Simulation summary

- FrInP2S7 (C2): r²SCAN+rVV10 b-axis hole effective mass 0.90 m0, mh at 11° to the (100) plane normal 2.1 m0, hole mass 11° off the c-axis 5.4 m0
- WMo3VC5 (Amm2), -1% uniaxial strain along [001]: CHGNet 0.3.0 (machine-learned potential) energy difference ΔE with respect to the unstrained lattice 0.880 meV atom⁻¹, σ (uniaxial, tension positive) -2.691 GPa
- O6PoRb6 (R-3): r2SCAN energy above hull (E_hull) 0.0 meV atom⁻¹, E_coh 3.14 eV atom⁻¹, density 4.89 g/cm³, ΔEf with SOC -1.264 eV atom⁻¹
- AsMg2O7P (Cm): r2SCAN electron effective mass along an axis tilted 7 degrees from [10−1] 0.47 m0, me* at 24° from the ab-plane normal 0.54 m0, b-axis electron effective mass 0.56 m0
- S7Sb2Zr2 (Imm2): r²SCAN+rVV10 shifted to the HSE06 gap calculated absorption onset relative to the band gap 0.09 eV, E_onset (direct absorption, α = 10/μm) 2.27 eV, coefficient of direct absorption for 589 nm light 3.1 per μm, ideal PCE at 0.5 μm absorber thickness (direct transitions only) 27.0 %
- Ca5GeIn4 (P4/mmm): r2SCAN CIE L* 82, a* 6, CIELAB b* 9, chroma C* 10
- C14H12O8S (P-1): r²SCAN+rVV10 shifted to the HSE06 gap 589 nm refractive index along an indicatrix axis inclined at 21° to b 1.62, refractive index at 589 nm in a direction 27° from the a axis 1.79, n at 589 nm along the indicatrix axis 22° from the crystallographic c axis 1.86
- Fe2K2O5Rb4 (C2/m): r2SCAN TN 45 K, mean-field ordering temperature 396 K, TCW -399 K, magnon energy bandwidth 29 meV, largest spin-wave velocity 14 km s⁻¹, slowest spin-wave velocity vsw 3.1 km s⁻¹